Calculations on TaRu2 (space group Pnma) with r²SCAN yield a minimum swap energy ΔE_swap over pairs of unlike atoms of 1.51 eV.